Calculations on LaYAsTe in R3m with r²SCAN+rVV10 yield an occupation n_5d per La atom of 2.1, an occupation n_4f per La atom of 0.2, an occupied La 4f band center relative to the Fermi level of -2.31 eV, an occupation n_4d per Y atom of 2.0, an occupation n_4s per As atom of 1.5 and an occupied As 4s band center relative to the Fermi level of -10.96 eV.
With r2SCAN, we obtain for AlInNi₄La₂ in P3̄m1 an interband ε_2 at 3 eV of 11 and an interband ε_2 at 5 eV of 6.8.
Calculations on C₁₃H₁₆N₄O₇ in P1̄ with r²SCAN+rVV10 shifted to the HSE06 gap yield a static index of refraction (electronic only) of 1.71, a high-frequency dielectric constant ε_∞ of 2.94, a RI at 589 nm of 1.75, a Δn (long-wavelength limit) of 0.373, a refractive-index anisotropy at 589 nm of 0.414 and a constringence of 26.
Calculations on In₃S₄ in Fd3̄m with r²SCAN+rVV10 yield a total magnetic moment per atom of 0.00 μB/atom.
Calculations on Ga₄Al₂Ca in I4/mmm with PBEsol yield a calculated band gap of 0.00 eV.
Calculations on SnIn₂Pd₂RhLa₃ in Amm2 with r2SCAN yield a maximum ρλ over the transport axes of 22.2 ×10⁻¹⁶ Ω m².
With HSE06, we obtain for the (010) surface of Cs3MnO3 in P-1 (ending in Cs over Cs and 2 O, from the bulk band edges) (remark: The ionisation energy lies outside the usual range, so it may be wrong) a surface ionization potential of 1.94 eV.
Calculations on a neutral V_Sb center in CuCs₅Sb₂ in R3̄m (32 atoms per supercell) with HSE06 yield a mean outward NN displacement Δr around the defect of 0.211 angstrom and a maximum displacement of a host atom from its unrelaxed position of 0.418 angstrom.
Calculations on RhAgGeS₄ in Imma (for T = 300 K) with r2SCAN yield a κ_ph of 5.1 W/(m K), a κ_lat without phonon-isotope scattering of 5.1 W/(m K), a lattice thermal conductivity of a polycrystal with 100 nm grains of 2.9 W/(m K), a thermal diffusivity of the lattice of 2.6 mm²/s, a constant-volume heat capacity of 1.96 MJ/(m³ K) and a C_v-weighted anharmonic phonon linewidth as % of frequency of 1.3.
With HSE06 + spin-orbit coupling, we obtain for electrons in Ba2SrCaSb2O in Immm a Seebeck coefficient at room temperature and a carrier concentration of 1e+18 cm⁻³ of -323 μV/K, a Seebeck coefficient at room temperature and a carrier concentration of 1e+19 cm⁻³ of -145 μV/K and a Seebeck coefficient at room temperature and a carrier concentration of 1e+20 cm⁻³ of -42 μV/K.
With r2SCAN, we obtain for Fe₆Ge₂B in P6̄2m (remark: metallic, and in good metals electrons carry most of the heat) a PBEsol Wiedemann-Franz electronic thermal conductivity κ_el at room temperature of 32 W/(m K), a K/G of 2.12, a longitudinal sound velocity v_L of 6.09 km/s, a transverse acoustic velocity of 3.28 km/s, an average elastic wave velocity v_m of 3.66 km/s, a θ_D of 485 K and a minimum lattice thermal conductivity of 1.4 W/(m K).
Calculations on the (001) surface of Cu2GaAlSe4 in I-42m (ending in half a plane of Cu over 2 Se, from the bulk band edges) with r2SCAN yield a conduction band minimum below the vacuum level of 4.03 eV.
With AM05, we obtain for AuRh₅ in P4/mmm (at the lattice parameters of Rh₅Ni) a N(E) within ~0.2 eV of E_F of 1.185 states/eV per atom.
Calculations on AgGaSe2 in P-4m2 with r²SCAN+rVV10 yield an Ag RMS displacement per axis at 0 K of 0.058 angstrom, a Ga RMS displacement per axis at 0 K of 0.046 angstrom and a Se RMS displacement per axis at 0 K of 0.046 angstrom.
Calculations on BaMg(SO4)2 in R-3 with r2SCAN yield a phonon contribution to the Helmholtz free energy (T = 50 K) of 91 meV per atom, a phonon contribution to the Helmholtz free energy (T = 100 K) of 90 meV per atom, a phonon contribution to the Helmholtz free energy (T = 200 K) of 80 meV per atom, a phonon contribution to the Helmholtz free energy (T = 298 K) of 65 meV per atom, a phonon contribution to the Helmholtz free energy (T = 600 K) of -14 meV per atom and a phonon contribution to the Helmholtz free energy (T = 1000 K) of -170 meV per atom.
With r2SCAN, we obtain for SnZr₂Hf in P4/mmm a lightness in the CIE L*a*b* color space of 75, a colour parameter a* of 3, a b* value of -4 and a CIELAB chroma C* of 5.